r²SCAN+U and HSE06 gives monoclinic MnS3O9 in Cc a static relative permittivity of 7.4. r²SCAN and r²SCAN+rVV10 predicts that pyrite-type MgTe2 in Pa-3 has a static relative permittivity of 12.5.